Formula & Symmetry & Functional & Longest distance from As to its first shell of neighbours [Å] \\
\hline
marcasite-type RuAs$_2$ & Pnnm, orthorhombic & DFT (PBEsol) & 2.498 \\